Simulation summary

| formula | space group | lab value | functional | result |
|---|---|---|---|---|
| MnMoO$_{3}$F$_{3}$ | No. 1 | - | r2SCAN+U | density 4.12 g/cm³ |
| Nb$_{3}$Re$_{3}$Si$_{2}$C | No. 189 | - | r2SCAN | density 12.07 g/cm³; energy above competing phases 178 meV/atom; cohesive energy 6.90 eV/atom; states at Fermi level 0.58 per eV per atom |
| TmTa$_{3}$O$_{6}$ | No. 155 | - | r2SCAN | density 10.76 g/cm³; energy above competing phases 51 meV/atom |
| Rb$_{2}$VOF$_{4}$ | No. 99 | - | r2SCAN | density 3.48 g/cm³; energy above competing phases -23 meV/atom; cohesive energy 4.66 eV/atom |
| Li3NbO4 | P-1 | - | r2SCAN+rVV10 | density 3.48 g/cm³; energy above competing phases 28 meV/atom |
| tantalum(IV) oxide | No. 141 | TaO2 (P42/mnm): density = 9950 kg/m³ | r2SCAN | density 10.04 g/cm³; cohesive energy 7.32 eV/atom; states at Fermi level 0.211 per eV per atom |
| CuAl$_{4}$ | No. 124 | - | PBE | density 3.47 g/cm³; energy above competing phases 112 meV/atom; cohesive energy 3.45 eV/atom; states at Fermi level 0.39 per eV per atom |
| ZnPt(CN)4 | P42/mcm | - | r2SCAN | density 3.14 g/cm³; energy above competing phases 225 meV/atom; cohesive energy 5.58 eV/atom |
| NbI$_{2}$Br$_{2}$ | No. 12 | - | r2SCAN+rVV10 | density 5.17 g/cm³; energy above competing phases 56 meV/atom; cohesive energy 3.31 eV/atom |
| CaAuSi | No. 194 | - | r2SCAN+rVV10 | density 6.79 g/cm³; energy above competing phases 51 meV/atom; cohesive energy 4.31 eV/atom; states at Fermi level 0.43 per eV per atom |
| NaTaH$_{6}$ | No. 125 | - | PBE | density 5.42 g/cm³; energy above competing phases 15 meV/atom; cohesive energy 2.92 eV/atom; states at Fermi level 0.09 per eV per atom |
| InGa$_{5}$As$_{3}$P$_{3}$ | No. 156 | - | LDA | density 4.993 g/cm³; mean distance to the nearest neighbour 2.386 Å; lattice constant a 3.921 Å; lattice constant c 19.52 Å; mean distance from the P site to its 4 nearest neighbours 2.374 Å |
| Ca$_{2}$NiIrN$_{2}$ | No. 136 | - | r2SCAN+rVV10 | density 6.45 g/cm³; cohesive energy 5.22 eV/atom; states at Fermi level 0.38 per eV per atom |
| Lu$_{3}$Ru$_{2}$Ge$_{3}$ | No. 63 | - | r2SCAN | density 10.36 g/cm³; energy above competing phases -4 meV/atom; cohesive energy 5.48 eV/atom; states at Fermi level 0.33 per eV per atom |
| MgSeO4 | Cmmm | - | r2SCAN | density 4.64 g/cm³; energy above competing phases 262 meV/atom; cohesive energy 3.91 eV/atom |
| Th2Sn | P63/mmc | - | r2SCAN | density 10.70 g/cm³; cohesive energy 5.50 eV/atom; states at Fermi level 0.52 per eV per atom |